Compound  Space group  Functional  Result
HfZrO4  R-3m  DFT (r2SCAN)  cell volume (hexagonal axes, 18 atoms) 195.9 Å³
monoclinic RbCuBr₂  C2/c, No. 15  r²SCAN+rVV10  unit cell volume (16 atoms) 474.6 Å³; volume per atom 29.66 Å³
tetragonal ScMg₃Cu₄  P4/mmm, No. 123  DFT (r2SCAN)  conventional cell volume 125.7 Å³; number of atoms in the cell 8
tetragonal Rb₂NbSeCl₅  I4mm, No. 107  DFT-PBEsol  unit cell volume 508.3 Å³; number of atoms in the cell 18
orthorhombic InIrO₄  Cmmm, No. 65  DFT (r2SCAN)  unit cell volume 142.7 Å³; number of atoms in the cell 12
monoclinic PdNi₃Ge₂Si₂  Pm, No. 6  DFT-PBE  conventional cell volume (8 atoms) 109.7 Å³
orthorhombic C₂N₂S  Cmce, No. 64  HSE06+D3  unit cell volume (40 atoms) 813.9 Å³; volume per atom 20.35 Å³
Hf2SnPtSe8  P3m1  r²SCAN+rVV10  unit cell volume 295.0 Å³; number of formula units Z 1; volume per atom 24.58 Å³
orthorhombic calcium peroxide  Pna2₁, No. 33  DFT (r2SCAN)  unit-cell volume 148.8 Å³; number of atoms in the cell 12
tetragonal Ti₄Pt₄AlInSb₂  I4̄, No. 82  DFT (r2SCAN)  cell volume (24 atoms) 463.8 Å³
BI3  P63/m  HSE06+D3  unit-cell volume 350.0 Å³; number of atoms in the cell 8
tetragonal Zr₅CoRhIn  P4/mmm, No. 123  DFT (r2SCAN)  unit cell volume 158.2 Å³; number of formula units Z 1
orthorhombic PbCd₂SeTe₂  Imm2, No. 44  DFT-PBEsol  unit cell volume (Z = 2) 428.8 Å³
cubic Rb₂CdZnF₆  Fm3̄m, No. 225  hybrid DFT (HSE06)  unit-cell volume 629.7 Å³; number of formula units Z 4
monoclinic mercurous sulfate  P2/c, No. 13  rev-vdW-DF2  volume of the conventional unit cell 238.7 Å³; number of formula units Z 2
rhombohedral BiScBr₆  R3, No. 146  r²SCAN+rVV10  unit cell volume (hexagonal axes, Z = 3) 781.7 Å³
NbW2Mo3  Cmmm  r²SCAN+SOC  volume of the unit cell (12 atoms) 192.8 Å³
monoclinic La₂Ni  C2/m, No. 12  DFT (r2SCAN)  unit cell volume 338.8 Å³; number of formula units Z 4
zinc blende lithium iodide  -  r²SCAN+rVV10  unit cell volume 256.6 Å³; number of atoms in the cell 8
tetragonal Y₂ScInN  P4/mmm, No. 123  PET-MAD-S 1.6 (machine-learned potential)  unit-cell volume 104.9 Å³; number of atoms in the cell 5
δ′-niobium nitride  P6₃/mmc, No. 194  PET-MAD-S 1.6 (machine-learned potential)  conventional cell volume 42.87 Å³; number of atoms in the cell 4
trigonal K₂MoF₆  P3̄m1, No. 164  DFT (LDA)  unit-cell volume 121.4 Å³; number of atoms in the cell 9; volume per atom 13.49 Å³
orthorhombic Mg₃ZrTi₂Pd₆  Immm, No. 71  DFT (r2SCAN)  cell volume V 388.7 Å³; number of atoms in the cell 24
trigonal Sc₂Ge₂Te₅  P3̄m1, No. 164  rVV10  unit cell volume (9 atoms) 267.8 Å³
trigonal Nb₄Al₂CN  P3̄m1, No. 164  DFT-PBEsol  unit cell volume 112.5 Å³; number of atoms in the cell 8; volume per atom 14.07 Å³
tetragonal UAsTe  P4/nmm, No. 129  DFT-PBE  volume of the conventional unit cell 152.4 Å³; number of atoms in the cell 6
rhombohedral Mg₂(OH)₃Br  R3̄m, No. 166  DFT-PBE  unit cell volume (hexagonal axes, Z = 6) 647.5 Å³; volume per atom 11.99 Å³
kesterite Cu2ZnSnSe4  I-4  DFT (LDA)  unit-cell volume (Z = 2) 354.3 Å³
rhombohedral Ca₄N₂HCl  R3̄m, No. 166  PET-MAD-S 1.6+D3(BJ) (machine-learned potential)  unit cell volume (hexagonal axes) 409.6 Å³; number of formula units Z 3
orthorhombic GdNi  Cmcm, No. 63  revPBE+D3  cell volume V 154.1 Å³; number of formula units Z 4; volume per atom 19.26 Å³
rock salt thorium monosulfide  -  PET-OMat (a learned potential that was trained on PBE), at its own relaxed structure and not DFT's  unit cell volume 187.0 Å³; number of atoms in the cell 8; volume per atom 23.37 Å³
hexagonal HfTi₂  P6̄m2, No. 187  rev-vdW-DF2  conventional cell volume (Z = 1) 55.54 Å³